First-principles data

crystal & space group & system & method & result \\
\hline
Ag3AsSe4 & I-42m & - & r2SCAN+rVV10 & silver 4d occupation number per atom 9.8; E$_F$-referenced center of mass of the occupied Ag 4d partial DOS -3.63 eV; arsenic 4s occupation number per atom 1.6; E$_F$-referenced center of mass of the occupied As 4s partial DOS -12.73 eV; arsenic 4p occupation number per atom 2.8; selenium 4p occupation number per atom 4.6 \\
Sn$_2$CuO$_3$ & P4mm & [110] axis strained uniaxially by +0.75% & LDA & calculated energy band gap 0.00 eV \\